Within r2SCAN+rVV10 with HSE06 band edges, Al replacing Te in Te2SeO7 (#31) (remark: further charges may be stable) is found to have a transition level above valence band (-1/-3) of 2.10 eV and a transition level below conduction band (-1/-3) of 2.45 eV.
Within r2SCAN with HSE06 band edges, a Zn monovacancy in stannite-type CuZn2GaS4 (remark: further charges may be stable) is found to have a transition level above valence band (-1/-2) of 0.91 eV and a transition level below conduction band (-1/-2) of 1.72 eV.
Within HSE06, Sn on Bi's site in LuBi(BO3)2 (R-3) is found to have a transition level above valence band (+1/-1) of 2.80 eV and a transition level below conduction band (+1/-1) of 2.45 eV.
Within DD-RSH-CAM, an O monovacancy in aragonite (CaCO3) (Wyckoff position 8d at (0.09, 0.03, 0.82)) is found to have a transition level above valence band (+2/+1) of 3.66 eV, a transition level below conduction band (+2/+1) of 5.40 eV, a transition level above valence band (+1/0) of 4.37 eV, a transition level below conduction band (+1/0) of 4.68 eV, a transition level above valence band (0/-1) of 6.80 eV and a transition level below conduction band (0/-1) of 2.26 eV.
Within r2SCAN, Hf replacing La next to Sr replacing La in hexagonal La2O3 is found to have a transition level above valence band (+1/0) of 0.13 eV, a transition level above valence band (0/-1) of 4.07 eV and a transition level above valence band (-1/-2) of 4.21 eV.
Within r2SCAN, In replacing Hf next to Sr replacing Hf in monoclinic HfO2 (remark: the host may rearrange around In_Hf–Sr_Hf(0); the host may rearrange around In_Hf–Sr_Hf(-1)) is found to have a transition level above valence band (0/-1) of 0.11 eV.
N replacing O in Mg2Ge3O8 (#12) (Wyckoff position 4i (0.1, 0, 0.37)) was studied in HSE06 (remark: further charges may be stable), where its transition level above valence band (0/-1) equals 2.33 eV and its transition level below conduction band (0/-1) equals 2.98 eV.
A Zn monovacancy in ZnSnF6 (#148) was studied in r2SCAN with HSE06 band edges, where its transition level above valence band (-1/-2) equals 2.97 eV and its transition level below conduction band (-1/-2) equals 3.38 eV.
C replacing P in Ca4AsPO (#107) was studied in r2SCAN with HSE06 band edges, where its transition level above valence band (+1/0) equals 0.36 eV, its transition level below conduction band (+1/0) equals 1.67 eV, its transition level above valence band (0/-1) equals 0.98 eV and its transition level below conduction band (0/-1) equals 1.05 eV.
Tl replacing Pb in rock-salt PbTe was studied in r2SCAN+rVV10 with HSE06 band edges (remark: further charges may be stable), where its transition level above valence band (0/-1) equals 0.04 eV and its transition level below conduction band (0/-1) equals 1.11 eV.
S vacancy in Bi2GeS4 (R-3m) (site 6c at 0 0 0.13) was studied in r2SCAN+rVV10 with HSE06 band edges (remark: further charges may be stable; By its imaginary polar vibration the perfect crystal would distort at 0 K, and these numbers are for the undistorted form), where its transition level above valence band (+2/0) equals 1.07 eV and its transition level below conduction band (+2/0) equals 0.15 eV.
Within r2SCAN, Cl on S's site next to O on S's site in 2H-WS2 (P63/mmc) is found to have a transition level above valence band (+1/0) of 0.84 eV.
A native Ag interstitial in CaAgBi (#186) was studied in r2SCAN+rVV10 with HSE06 band edges, where its transition level above valence band (+1/0) equals 0.12 eV and its transition level below conduction band (+1/0) equals 0.00 eV.
Within HSE06, a Zn monovacancy in Ag2ZnIn2S5 (#8) (remark: further charges may be stable) is found to have a transition level above valence band (-1/-2) of 0.76 eV and a transition level below conduction band (-1/-2) of 0.49 eV.
Si on Ga's site in Cu2ScGaO4 (P-3m1) was studied in HSE06, where its transition level above valence band (+1/0) equals 2.46 eV and its transition level below conduction band (+1/0) equals 0.06 eV.
Within DD-RSH-CAM, a N monovacancy in Sr2NbN3 (#15) (8f lattice site located at 0.17, 0.34, 0.37) (remark: further charges may be stable) is found to have a transition level above valence band (+3/+2) of 0.19 eV, a transition level below conduction band (+3/+2) of 3.69 eV, a transition level above valence band (+2/+1) of 1.31 eV, a transition level below conduction band (+2/+1) of 2.57 eV, a transition level above valence band (+1/0) of 2.84 eV and a transition level below conduction band (+1/0) of 1.04 eV.
A H interstitial defect in Bi2(SeO3)3 (#14) was studied in HSE06, where its transition level above valence band (+1/-1) equals 3.07 eV and its transition level below conduction band (+1/-1) equals 1.71 eV.
Within HSE06, a S monovacancy in orthorhombic GeS (remark: further charges may be stable) is found to have a transition level above valence band (+2/0) of 0.56 eV, a transition level below conduction band (+2/0) of 1.13 eV, a transition level above valence band (0/-1) of 1.10 eV, a transition level below conduction band (0/-1) of 0.59 eV, a transition level above valence band (-1/-2) of 1.20 eV and a transition level below conduction band (-1/-2) of 0.49 eV.
Within HSE06, Zr replacing W in non-crystalline W0.25O0.75 (mean across sites) (remark: this method failed its lab check; a learned potential made the glass) is found to have a transition level above valence band (0/-1) of 2.39 eV, a transition level below conduction band (0/-1) of 1.38 eV, a transition level above valence band (-1/-2) of 1.67 eV, a transition level below conduction band (-1/-2) of 2.10 eV, a transition level above valence band (0/-2) of 2.03 eV and a transition level below conduction band (0/-2) of 1.74 eV.
Within r2SCAN with HSE06 band edges, a Si monovacancy in larnite (Ca2SiO4) (remark: further charges may be stable) is found to have a transition level above valence band (-2/-3) of 3.14 eV, a transition level below conduction band (-2/-3) of 3.50 eV, a transition level above valence band (-3/-4) of 3.25 eV and a transition level below conduction band (-3/-4) of 3.39 eV.
Within HSE06, N on Te's site in Ag2Al2Te3S (C2) (site 2a at 0 0.7 0) is found to have a transition level above valence band (0/-1) of 0.07 eV and a transition level below conduction band (0/-1) of 2.09 eV.
F on Se's site in SbAs3Se6 (P21/m) (site 2e at 0.98 0.25 0.63) was studied in HSE06, where its transition level above valence band (+1/-1) equals 0.78 eV and its transition level below conduction band (+1/-1) equals 0.16 eV.
An Ag monovacancy in Ag3Sn2Si3P6 (#217) was studied in DD-RSH-CAM, where its transition level above valence band (0/-1) equals 0.02 eV and its transition level below conduction band (0/-1) equals 0.38 eV.
Within HSE06, Sn replacing In in Na3Tm2InSe6 (#12) (remark: 4f levels left out) is found to have a transition level above valence band (+1/0) of 1.23 eV, a transition level below conduction band (+1/0) of 0.98 eV, a transition level above valence band (0/-1) of 1.29 eV and a transition level below conduction band (0/-1) of 0.91 eV.